| Compound | Space group | System | Method | Result |
|---|---|---|---|---|
| Ba(SCN)Cl·H2O | Pnma | - | r2SCAN+rVV10 | rms vibrational amplitude of chlorine along a single axis at T = 298 K 0.131 angstrom |
| CsBa2Nb3O10 | P4/mmm | - | r2SCAN | modulus of elasticity in shear 50.7 GPa; modulus of elasticity 129 GPa; ν 0.27; mass density 5.63 g/cm^3; bulk modulus (K) 82.5 GPa; universal anisotropic index 2.1 |
| Ca2MnF6 | P42/mnm | - | HSE06 | computed smallest direct band-gap energy E_g,dir 5.59 eV |
| LiMoF4 | P21/c | - | r2SCAN+U | electron effective mass 2.20 m₀ |
| ZrAgAuZn | F-43m | - | r2SCAN | ε_2^inter(3 eV) 13; ε_2^inter(5 eV) 12 |
| CaSc2O4 | Cmcm | - | r2SCAN | compression modulus 162 GPa |
| wurtzite beryllium oxide | P63mc | (H_i + H_i) complex | r2SCAN | metastable (+1/+2) thermodynamic transition level above the valence band edge 4.58 eV; metastable (0/+1) thermodynamic transition level above the valence band edge 1.61 eV; metastable (-1/0) thermodynamic transition level above the valence band edge 7.71 eV; metastable (-2/-1) thermodynamic transition level above the valence band edge 4.54 eV |
| AgCuGa2O4 | P-6m2 | ε_biax = -2.4% in the (0001) plane | PET-OMat-S (machine-learned potential) | lowest optical-branch frequency at the BZ center (negative for an imaginary mode) 43.16 cm^-1 |